formula	space group	method	width of the energy range where the principal components of Re ε differ in sign [eV]	mean interband ε″ (800–2500 nm)
InIrMg₂	P6₃/mmc, No. 194	DFT-r2SCAN	0.00	27
Ca2Ni3Si5	Ibam	DFT-r2SCAN	0.00	35
Zr3Co	Pnma	DFT-r2SCAN	0.00	54
AlZn₂Pt₂NiZr₃	Amm2, No. 38	DFT-r2SCAN	0.00	35
Ca4Au3Ge	I4/mmm	DFT-r2SCAN	0.00	41
AlIn₂Au₄Sr	R3̄m, No. 166	DFT-r2SCAN	0.01	44
BaMgAu2Sn	I-4m2	DFT-r2SCAN	0.00	29
Al₂Au₃Cu₂	C2/m, No. 12	DFT-r2SCAN	0.00	38
In₃Pt₂Sr₃	C2/m, No. 12	DFT-r2SCAN	0.00	36
RhV₂C	R3m, No. 160	DFT-r2SCAN	0.00	70
BiSr	P4/mmm, No. 123	r2SCAN+rVV10	0.48	3.3
TlTh₂H₄	I4/mcm, No. 140	DFT-r2SCAN	0.00	21